Computed values

We ran DFT (r2SCAN) on Ca2Pt2In3Ga in Cm and found that its states at the Fermi level per eV per atom of its element (Ca 3d) is 0.29, its states at the Fermi level per eV per atom of its element (Pt 5d) is 0.19, its states at the Fermi level per eV per atom of its element (In 5s) is 0.053, its states at the Fermi level per eV per atom of its element (In 5p) is 0.42, its states at the Fermi level per eV per atom of its element (Ga 4s) is 0.052 and its states at the Fermi level per eV per atom of its element (Ga 4p) is 0.41.
When Cu₂AgAl₂ in P4/mbm is calculated with DFT (r2SCAN), the states at the Fermi level per eV per atom of its element (Cu 3d) is 0.063, the states at the Fermi level per eV per atom of its element (Ag 4d) is 0.052 and the states at the Fermi level per eV per atom of its element (Al 3p) is 0.25.
When Ag₃TiS₄ in P-43m is calculated with r²SCAN+rVV10, the states at the Fermi level per eV per atom of its element (Ag 4d) is 0.40, the states at the Fermi level per eV per atom of its element (Ti 3d) is 0.058 and the states at the Fermi level per eV per atom of its element (S 3p) is 0.73.
We ran DFT (r2SCAN) on La₆PdAg₅ in Cmmm and found that its states at the Fermi level per eV per atom of its element (La 5d) is 1.06, its states at the Fermi level per eV per atom of its element (La 4f) is 0.13, its states at the Fermi level per eV per atom of its element (Pd 4d) is 0.18 and its states at the Fermi level per eV per atom of its element (Ag 4d) is 0.070.
We ran DFT (r2SCAN) on Sc₃AgC in Imma and found that its states at the Fermi level per eV per atom of its element (Sc 3d) is 1.24, its states at the Fermi level per eV per atom of its element (Ag 4d) is 0.060 and its states at the Fermi level per eV per atom of its element (C 2p) is 0.13.
We ran DFT (r2SCAN) on EuAu₅Ga in I-4m2 and found that its states at the Fermi level per eV per atom of its element (Eu 5d) is 0.45, its states at the Fermi level per eV per atom of its element (Eu 4f) is 0.93, its states at the Fermi level per eV per atom of its element (Au 5d) is 0.071, its states at the Fermi level per eV per atom of its element (Ga 4s) is 0.086 and its states at the Fermi level per eV per atom of its element (Ga 4p) is 0.36.
We ran DFT (r2SCAN) on Zr₄GaGe₃ in Pm and found that its states at the Fermi level per eV per atom of its element (Zr 4d) is 0.70, its states at the Fermi level per eV per atom of its element (Ga 4s) is 0.010, its states at the Fermi level per eV per atom of its element (Ga 4p) is 0.12, its states at the Fermi level per eV per atom of its element (Ge 4s) is 0.009 and its states at the Fermi level per eV per atom of its element (Ge 4p) is 0.092.
When Np2Pt2In in P4/mbm is calculated with DFT (r2SCAN), the states at the Fermi level per eV per atom of its element (Np 6d) is 0.59, the states at the Fermi level per eV per atom of its element (Np 5f) is 0.50, the states at the Fermi level per eV per atom of its element (Pt 5d) is 0.18, the states at the Fermi level per eV per atom of its element (In 5s) is 0.045 and the states at the Fermi level per eV per atom of its element (In 5p) is 0.48.
We ran DFT (r2SCAN) on Ni8PdS8 in Fm-3m and found that its states at the Fermi level per eV per atom of its element (Ni 3d) is 1.11, its states at the Fermi level per eV per atom of its element (Pd 4d) is 0.61 and its states at the Fermi level per eV per atom of its element (S 3p) is 0.63.
We ran DFT (r2SCAN) on ordered MnSb₀.₅As₀.₅ in P-6m2 and found that its states at the Fermi level per eV per atom of its element (Mn 3d) is 0.43, its states at the Fermi level per eV per atom of its element (Sb 5s) is 0.029, its states at the Fermi level per eV per atom of its element (Sb 5p) is 0.29, its states at the Fermi level per eV per atom of its element (As 4s) is 0.018 and its states at the Fermi level per eV per atom of its element (As 4p) is 0.33.
When PdPtSi in Pnma is calculated with DFT (r2SCAN), the states at the Fermi level per eV per atom of its element (Pd 4d) is 0.12, the states at the Fermi level per eV per atom of its element (Pt 5d) is 0.093 and the states at the Fermi level per eV per atom of its element (Si 3p) is 0.21.
When Nd3Mn4Sn4 in Immm is calculated with DFT (r2SCAN), the states at the Fermi level per eV per atom of its element (Nd 5d) is 0.81, the states at the Fermi level per eV per atom of its element (Mn 3d) is 0.50, the states at the Fermi level per eV per atom of its element (Sn 5s) is 0.011 and the states at the Fermi level per eV per atom of its element (Sn 5p) is 0.14.
When Ti₃InO in Imma is calculated with DFT (r2SCAN), the states at the Fermi level per eV per atom of its element (Ti 3d) is 0.55, the states at the Fermi level per eV per atom of its element (In 5s) is 0.018, the states at the Fermi level per eV per atom of its element (In 5p) is 0.14 and the states at the Fermi level per eV per atom of its element (O 2p) is 0.042.
When HfTi₂ in P-62m is calculated with DFT (r2SCAN), the states at the Fermi level per eV per atom of its element (Hf 5d) is 0.46 and the states at the Fermi level per eV per atom of its element (Ti 3d) is 0.81.
We ran DFT (r2SCAN) on Mg₁₄HfSb in Amm2 and found that its states at the Fermi level per eV per atom of its element (Hf 5d) is 1.71, its states at the Fermi level per eV per atom of its element (Sb 5s) is 0.016 and its states at the Fermi level per eV per atom of its element (Sb 5p) is 0.25.
We ran DFT (r2SCAN) on CaLaMg₂Co in P4/mmm and found that its states at the Fermi level per eV per atom of its element (Ca 3d) is 0.45, its states at the Fermi level per eV per atom of its element (La 5d) is 0.66, its states at the Fermi level per eV per atom of its element (La 4f) is 0.12 and its states at the Fermi level per eV per atom of its element (Co 3d) is 0.49.